| Compound | Space group | Theory | Mixing energy relative to K3ScCl6 and Rb3ScCl6 in the R-3 structure [meV atom⁻¹] |
|---|---|---|---|
| KRb2ScCl6 | No. 148 | DFT-PBEsol | -8.840 |